Task: estimate the Boltzmann equation in PET-MAD, on a structure that the potential relaxed and DFT didn't, with Sc's mass set to 175 result for LuScO3 [R-3] (temperature: 300, mass of: Sc, mass: 175.0).
Answer: direction-averaged lattice thermal conductivity κ_lat at room temperature from the phonon BTE with a machine learning potential and one element's atomic mass altered 12.29 W m-1 K-1, phonon thermal conductivity κ_ph in the best heat-conducting direction at room temperature with the mass of one atomic species altered (Boltzmann transport, machine learning interatomic potential) 12.33 W m-1 K-1, Boltzmann-transport lattice thermal conductivity κ_l along the poorest-conducting direction at room temperature from a machine-learned force field after mass substitution on one element 12.20 W m-1 K-1, κ_L,max/κ_L,min at room temperature with the mass of one element altered (MLIP, BTE) 1.01, mean lattice thermal conductivity κ_l at room temperature from Boltzmann transport using an ML potential, with all elements monoisotopic and one assigned a different mass 12.29 W m-1 K-1 and mean relative phonon linewidth at room temperature (BTE, machine-learning potential, one element's mass changed) 1.90 %